TlPbMnCl6 (P1) | r2SCAN+U+rVV10 shifted to the HSE06 gap | computed E_onset − E_g: 0.04 eV | E_onset (direct absorption, α = 10/μm): 3.05 eV | optical absorption coefficient for vertical transitions at a wavelength of 589 nm: 3.1 per μm | ideal solar cell efficiency for a 0.5 μm thick absorber with direct absorption only: 26.6 %
La2Pt4GaP3 (P-4m2) | r²SCAN | unscreened free-electron (Drude) plasma energy: 4.07 eV | smallest principal Drude plasma energy ħω_p: 3.31 eV | lowest plasmon excitation energy: 15.32 eV | solar absorptance of an opaque sample: 49 % | visible light transmittance of a 10 nm film: 31 % | hyperbolic window width: 0.00 eV
NaInGe2O6 (C2/c) | r²SCAN | ⟨q_Bader⟩(Na): 0.89 e | ⟨q_Bader⟩(In): 2.04 e | ⟨q_Bader⟩(Ge): 2.49 e | ⟨q_Bader⟩(O): -1.32 e
In3P2As (Pmn21) | HSE06 | computed E_gap: 0.9 eV
SnO2(100) deposited on YF3(111) | r2SCAN+rVV10 | W_sep: 1.34 J/m2 | minimum atom–atom distance between film and substrate: 2.08 Å | interface dipole (ID): 0.777 eV
NaScPuCl6 (P-31c) | r2SCAN+U | formation energy relative to the convex hull: 29 meV atom⁻¹ | mass density: 3.54 g/cm³
SiC2N4(111) deposited on Sc2O2S(0001) | r2SCAN+rVV10 | minimum atom–atom distance between film and substrate: 1.64 Å
SrCuMg(PO4)2 (P-1) | HSE06 | maximum absolute site-projected moment within Cu spheres: 0.77 μB